DFT results

Crystal & Symmetry & Case & Functional & Remark & Electron effective mass [m₀] & experiment \\
\hline
W$_{3}$MoS$_{8}$ & #44 & -3% uniaxial strain along [100] & GFN1-xTB (tight binding) & doubtful & 1.10 & - \\
2H-ZnSe & - & - & DFT-LDA & - & 0.09 & ZnSe (zincblende, F-43m): electron mass = 0.17 m_e (300 K, density-of-states) \\
GaB$_{2}$N$_{2}$P & #119 & - & DFT (PBEsol) & doubtful & 0.40 & - \\
GaBNP & P3m1 & - & revPBE & - & 0.24 & - \\
MgZnO2 & P3m1 & +1.5% uniaxial strain along [0001] & DFT (PBEsol) & - & 0.24 & - \\
dolomite-type MgCd(CO3)2 & R-3 & - & DFT (r2SCAN) & - & 0.92 & - \\
wurtzite BN & - & - & mBJ & - & 0.44 & - \\
Sc$_{2}$AlN$_{3}$ & #139 & +1.5% uniaxial strain along [001] & TASK & - & 0.28 & - \\
AlBN$_{2}$ & #160 & - & DFT (PBEsol) & - & 0.40 & - \\
Zn$_{3}$S$_{2}$Se & #119 & - & DFT (PBEsol) & - & 0.14 & - \\
zinc blende InP & - & at 2 GPa & rSCAN & - & 0.08 & InP (F-43m) at ambient pressure: electron mass = 0.079 m_e (298 K, density-of-states) \\
CdZnSeS & #25 & - & DFT (r2SCAN) & - & 0.15 & - \\